First-principles data

When AgBeGaTe₃ [P2₁2₁2₁] is calculated with r²SCAN+rVV10, the magnetic moment is 0.00 μB/formula unit.

When Mg₂FePd₉ [P4/mmm] is calculated with DFT-r2SCAN, the magnetic moment is 4.83 μB/formula unit.

When NiMn₂NbO₆ [P1] is calculated with DFT-PBEsol (remark: other calculations of this phase find no net moment), the magnetic moment is 1.0 μB/formula unit.

When Bi2MnAlO6 [P4/mmm] is calculated with HSEsol (remark: another spin order may be lower), the magnetic moment is 4.00 μB/formula unit.